Computed values

r²SCAN+rVV10 predicts that GaHfTaO6 (P312, no. 149) has a cell volume V (Z = 1) of 100.9 Å³.
DFT (LDA) predicts that Pd5CuP (P4/mmm, no. 123) has a cell volume V of 96.79 Å³ and a number of atoms in the cell of 7.
PBE+D3(BJ) predicts that CuBi2InSe5 (P3m1) has a cell volume V of 220.3 Å³ and a number of atoms in the cell of 9.
CHGNet 0.3.0 (machine-learned potential) predicts that normal spinel magnesium gallate has a cell volume V of 604.3 Å³ and a number of atoms in the cell of 56.
DFT (r2SCAN) gives PbCdS2 (P4/mmm, no. 123) a cell volume V (Z = 1) of 94.16 Å³.
BEEF-vdW predicts that Sb2Ga2PAs3 (F-43m, no. 216) has a cell volume V of 1880 Å³ and a number of atoms in the cell of 64.
Stillinger-Weber (force field) predicts that ordered HgS0.5Te0.5 (R3m, no. 160) has a cell volume V (hexagonal axes, 24 atoms) of 696.4 Å³.
DFT (PBEsol) gives LiCuBi2S6 (R3, no. 146) a cell volume V (hexagonal axes, 30 atoms) of 630.4 Å³ and a volume per atom of 21.01 Å³.
DFT (r2SCAN) predicts that TiMoN (P4/nmm) has a cell volume V (6 atoms) of 70.74 Å³.
DFT (r2SCAN) predicts that Na2YAuI5Br (P1, no. 1) has a cell volume V of 375.8 Å³ and a number of formula units Z of 1.
hybrid DFT (HSE06) predicts that LiCdAlTe3 (Cm, no. 8) has a cell volume V (12 atoms) of 378.8 Å³.
DFT (r2SCAN) gives copper disulfide (R-3m, no. 166) a cell volume V (hexagonal axes) of 154.5 Å³, a number of atoms in the cell of 9 and a volume per atom of 17.17 Å³.
HISS gives HfZrCr4 (P-3m1) a cell volume V of 173.6 Å³ and a number of formula units Z of 2.
PET-OMat-S (machine-learned potential) predicts that Sc2CuAg2 (I4/mmm, no. 139) has a cell volume V (10 atoms) of 183.7 Å³ and a volume per atom of 18.37 Å³.
DFT (r2SCAN) predicts that Ba2Pt2InSn3 (Cm, no. 8) has a cell volume V (16 atoms) of 439.4 Å³.
r²SCAN+rVV10 gives Ag2CdSiTe4 (I-42m, no. 121) a cell volume V of 495.7 Å³ and a number of formula units Z of 2.
r²SCANh gives AgGaGeSe4 (I-4, no. 82) a cell volume V of 363.7 Å³ and a number of formula units Z of 2.
PET-MAD-S 1.6+D3(BJ) (machine-learned potential) predicts that rutile hafnia has a cell volume V (6 atoms) of 74.73 Å³.
MACE-MPA-0+D3(BJ) (machine-learned potential) gives zinc oxide (P63mc, no. 186) a cell volume V (Z = 4) of 97.26 Å³.
r²SCAN+D4 predicts that C20H2O10N20Se18 (P-1) has a cell volume V of 1142 Å³ and a number of formula units Z of 1.
r²SCAN+D3(BJ) predicts that krypton (P63/mmc, no. 194) has a cell volume V of 92.62 Å³, a number of atoms in the cell of 2 and a volume per atom of 46.31 Å³.
DFT (r2SCAN) gives NaMnW2O8 (P-1, no. 2) a cell volume V of 282.5 Å³, a number of formula units Z of 2 and a volume per atom of 11.77 Å³.
DFT (r2SCAN) gives BaMnNi3ZnGaGeAs (P4/nmm, no. 129) a cell volume V of 312.1 Å³ and a number of formula units Z of 2.
r²SCAN+rVV10 gives HfGeAs2 (Pmmn, no. 59) a cell volume V of 299.2 Å³ and a number of formula units Z of 4.
DFT (PBE) predicts that bcc iron (Im-3m, no. 229) has a cell volume V of 22.65 Å³ and a number of atoms in the cell of 2.
DFT (r2SCAN) predicts that CaSbNO2 (Ima2, no. 46) has a cell volume V (20 atoms) of 248.3 Å³.
PET-OMat-S (machine-learned potential) predicts that LaY4 (I4/m) has a cell volume V of 334.8 Å³ and a number of formula units Z of 2.
DFT (r2SCAN) gives Cd5HgS3Te3 (P3m1) a cell volume V (12 atoms) of 363.4 Å³.
PET-OMat-S (machine-learned potential) predicts that Pt3PdGeSi3 (Pm) has a cell volume V (Z = 1) of 125.2 Å³ and a volume per atom of 15.65 Å³.
DFT (r2SCAN) gives VW2CN2 (P-6m2, no. 187) a cell volume V (6 atoms) of 58.46 Å³ and a volume per atom of 9.743 Å³.
MACE-MPA-0 (machine-learned potential) predicts that Y5ScFe2O2 (Amm2) has a cell volume V of 398.0 Å³ and a number of atoms in the cell of 20.
DFT (PBE) gives Sc2BiAlO6 (R-3, no. 148) a cell volume V (hexagonal axes) of 380.0 Å³ and a number of formula units Z of 3.